Q: What does r2SCAN give for Au$_{3}$Sb in Pmmn, No. 59?
A: The plasma frequency is 6.09 eV, the rms Fermi velocity is 8.82 ×10⁵ m/s, the resistivity times mean free path is 12.4 ×10⁻¹⁶ Ω m², the lowest plasma frequency is 5.44 eV, the highest plasma frequency is 6.96 eV and the resistivity times mean free path along best axis is 9.85 ×10⁻¹⁶ Ω m².

Q: What does r2SCAN give for Pt$_{6}$RhMg in P4/mmm, No. 123?
A: The plasma frequency is 5.55 eV, the rms Fermi velocity is 3.92 ×10⁵ m/s, the resistivity times mean free path is 7.42 ×10⁻¹⁶ Ω m², the lowest plasma frequency is 5.45 eV, the highest plasma frequency is 5.60 eV and the resistivity times mean free path along best axis is 7.10 ×10⁻¹⁶ Ω m².

Task: estimate the r2SCAN result for Pt$_{3}$MgCa$_{3}$ in Cmcm, No. 63.
Answer: plasma frequency 3.59 eV, rms Fermi velocity 5.61 ×10⁵ m/s, resistivity times mean free path 22.3 ×10⁻¹⁶ Ω m², lowest plasma frequency 3.36 eV, highest plasma frequency 3.78 eV and resistivity times mean free path along best axis 19.7 ×10⁻¹⁶ Ω m²

Q: What does r²SCAN+rVV10 give for GaTiSe3 in P21/m?
A: The plasma frequency is 0.92 eV, the rms Fermi velocity is 2.10 ×10⁵ m/s, the resistivity times mean free path is 135 ×10⁻¹⁶ Ω m², the lowest plasma frequency is 0.06 eV, the highest plasma frequency is 1.40 eV and the resistivity times mean free path along best axis is 65.9 ×10⁻¹⁶ Ω m².

Q: What does r2SCAN give for CrMnAlC in P-3m1?
A: The plasma frequency is 3.04 eV, the rms Fermi velocity is 3.10 ×10⁵ m/s, the resistivity times mean free path is 17.8 ×10⁻¹⁶ Ω m², the lowest plasma frequency is 1.04 eV, the highest plasma frequency is 3.65 eV and the resistivity times mean free path along best axis is 12.4 ×10⁻¹⁶ Ω m².

Q: What does r2SCAN give for Zn$_{2}$Ca in P6$_{3}$/mmc, No. 194?
A: The plasma frequency is 4.69 eV, the rms Fermi velocity is 6.36 ×10⁵ m/s, the resistivity times mean free path is 14.9 ×10⁻¹⁶ Ω m², the lowest plasma frequency is 4.68 eV, the highest plasma frequency is 4.70 eV and the resistivity times mean free path along best axis is 14.1 ×10⁻¹⁶ Ω m².

Q: What does r2SCAN give for Ga$_{2}$PtLa$_{2}$ in C2/m, No. 12?
A: The plasma frequency is 2.75 eV, the rms Fermi velocity is 3.21 ×10⁵ m/s, the resistivity times mean free path is 22.8 ×10⁻¹⁶ Ω m², the lowest plasma frequency is 1.81 eV, the highest plasma frequency is 3.57 eV and the resistivity times mean free path along best axis is 14.8 ×10⁻¹⁶ Ω m².

Task: estimate the r2SCAN result for Nb2Co2Ir in P4/mbm.
Answer: plasma frequency 2.85 eV, rms Fermi velocity 3.17 ×10⁵ m/s, resistivity times mean free path 21.3 ×10⁻¹⁶ Ω m², lowest plasma frequency 2.49 eV, highest plasma frequency 3.45 eV and resistivity times mean free path along best axis 15.5 ×10⁻¹⁶ Ω m²

Q: What does r2SCAN give for Co$_{2}$Ca$_{2}$Ge$_{2}$N in C2/m, No. 12?
A: The plasma frequency is 1.99 eV, the rms Fermi velocity is 2.34 ×10⁵ m/s, the resistivity times mean free path is 33.1 ×10⁻¹⁶ Ω m², the lowest plasma frequency is 1.23 eV, the highest plasma frequency is 2.39 eV and the resistivity times mean free path along best axis is 23.9 ×10⁻¹⁶ Ω m².

Task: estimate the r2SCAN result for Y2NiPt3In2 in P3m1.
Answer: plasma frequency 4.47 eV, rms Fermi velocity 4.96 ×10⁵ m/s, resistivity times mean free path 13.6 ×10⁻¹⁶ Ω m², lowest plasma frequency 3.76 eV, highest plasma frequency 4.78 eV and resistivity times mean free path along best axis 11.8 ×10⁻¹⁶ Ω m²

Task: estimate the r2SCAN result for Ag$_{3}$La$_{4}$ in I4/mmm, No. 139.
Answer: plasma frequency 3.29 eV, rms Fermi velocity 3.81 ×10⁵ m/s, resistivity times mean free path 19.3 ×10⁻¹⁶ Ω m², lowest plasma frequency 2.61 eV, highest plasma frequency 3.59 eV and resistivity times mean free path along best axis 16.0 ×10⁻¹⁶ Ω m²

Q: What does r2SCAN give for SnGa$_{3}$In$_{4}$ in Pc, No. 7?
A: The plasma frequency is 5.14 eV, the rms Fermi velocity is 7.67 ×10⁵ m/s, the resistivity times mean free path is 15.5 ×10⁻¹⁶ Ω m², the lowest plasma frequency is 4.98 eV, the highest plasma frequency is 5.33 eV and the resistivity times mean free path along best axis is 14.5 ×10⁻¹⁶ Ω m².

Q: What does r2SCAN give for Ni$_{2}$LuGe$_{2}$ in I4/mmm, No. 139?
A: The plasma frequency is 5.06 eV, the rms Fermi velocity is 5.05 ×10⁵ m/s, the resistivity times mean free path is 10.7 ×10⁻¹⁶ Ω m², the lowest plasma frequency is 4.53 eV, the highest plasma frequency is 5.99 eV and the resistivity times mean free path along best axis is 8.56 ×10⁻¹⁶ Ω m².

Q: What does r2SCAN give for In$_{2}$Mg$_{4}$Ba$_{3}$ in C2/m, No. 12?
A: The plasma frequency is 2.43 eV, the rms Fermi velocity is 3.15 ×10⁵ m/s, the resistivity times mean free path is 29.6 ×10⁻¹⁶ Ω m², the lowest plasma frequency is 2.35 eV, the highest plasma frequency is 2.50 eV and the resistivity times mean free path along best axis is 28.0 ×10⁻¹⁶ Ω m².

Task: estimate the r2SCAN result for Zr2Pd3Ga4 in Cmce.
Answer: plasma frequency 2.98 eV, rms Fermi velocity 3.09 ×10⁵ m/s, resistivity times mean free path 19.9 ×10⁻¹⁶ Ω m², lowest plasma frequency 2.65 eV, highest plasma frequency 3.46 eV and resistivity times mean free path along best axis 16.7 ×10⁻¹⁶ Ω m²

Q: What does r2SCAN give for Zr2As2TeSe in Imm2?
A: The plasma frequency is 0.60 eV, the rms Fermi velocity is 2.53 ×10⁵ m/s, the resistivity times mean free path is 408 ×10⁻¹⁶ Ω m², the lowest plasma frequency is 0.36 eV, the highest plasma frequency is 0.79 eV and the resistivity times mean free path along best axis is 257 ×10⁻¹⁶ Ω m².

Task: estimate the r2SCAN result for Y5PdIn4 in P4/mmm.
Answer: plasma frequency 3.59 eV, rms Fermi velocity 4.85 ×10⁵ m/s, resistivity times mean free path 20.2 ×10⁻¹⁶ Ω m², lowest plasma frequency 2.72 eV, highest plasma frequency 3.95 eV and resistivity times mean free path along best axis 16.9 ×10⁻¹⁶ Ω m²

Task: estimate the r2SCAN result for Sn$_{3}$GaRh$_{4}$Ca$_{2}$ in P-4m2, No. 115.
Answer: plasma frequency 3.99 eV, rms Fermi velocity 5.18 ×10⁵ m/s, resistivity times mean free path 16.8 ×10⁻¹⁶ Ω m², lowest plasma frequency 3.32 eV, highest plasma frequency 4.29 eV and resistivity times mean free path along best axis 14.3 ×10⁻¹⁶ Ω m²

Q: What does r2SCAN give for In$_{2}$Ag$_{4}$Y$_{3}$ in C2/m, No. 12?
A: The plasma frequency is 3.85 eV, the rms Fermi velocity is 4.91 ×10⁵ m/s, the resistivity times mean free path is 17.3 ×10⁻¹⁶ Ω m², the lowest plasma frequency is 3.29 eV, the highest plasma frequency is 4.23 eV and the resistivity times mean free path along best axis is 14.7 ×10⁻¹⁶ Ω m².

Q: What does r2SCAN give for Cu$_{4}$La$_{3}$Ca in P4/mmm, No. 123?
A: The plasma frequency is 3.94 eV, the rms Fermi velocity is 4.07 ×10⁵ m/s, the resistivity times mean free path is 13.9 ×10⁻¹⁶ Ω m², the lowest plasma frequency is 3.90 eV, the highest plasma frequency is 3.96 eV and the resistivity times mean free path along best axis is 13.3 ×10⁻¹⁶ Ω m².

Task: estimate the r2SCAN result for Ga$_{3}$Mg$_{2}$Sc in P4/mmm, No. 123.
Answer: plasma frequency 6.07 eV, rms Fermi velocity 8.58 ×10⁵ m/s, resistivity times mean free path 12.2 ×10⁻¹⁶ Ω m², lowest plasma frequency 5.59 eV, highest plasma frequency 6.29 eV and resistivity times mean free path along best axis 11.2 ×10⁻¹⁶ Ω m²

Q: What does r2SCAN give for In$_{5}$Ag$_{5}$Mg$_{2}$ in Pmmm, No. 47?
A: The plasma frequency is 6.26 eV, the rms Fermi velocity is 10.1 ×10⁵ m/s, the resistivity times mean free path is 13.4 ×10⁻¹⁶ Ω m², the lowest plasma frequency is 5.37 eV, the highest plasma frequency is 7.03 eV and the resistivity times mean free path along best axis is 11.0 ×10⁻¹⁶ Ω m².

Q: What does r2SCAN give for Fe₄TmGe₂ in Pnnm, #58?
A: The plasma frequency is 3.09 eV, the rms Fermi velocity is 3.46 ×10⁵ m/s, the resistivity times mean free path is 20.2 ×10⁻¹⁶ Ω m², the lowest plasma frequency is 2.61 eV, the highest plasma frequency is 3.45 eV and the resistivity times mean free path along best axis is 18.5 ×10⁻¹⁶ Ω m².

Task: estimate the r²SCAN+rVV10 result for Ag$_{5}$NaCl$_{8}$ in I-4, No. 82.
Answer: plasma frequency 1.43 eV, rms Fermi velocity 1.48 ×10⁵ m/s, resistivity times mean free path 39.0 ×10⁻¹⁶ Ω m², lowest plasma frequency 1.10 eV, highest plasma frequency 1.57 eV and resistivity times mean free path along best axis 31.4 ×10⁻¹⁶ Ω m²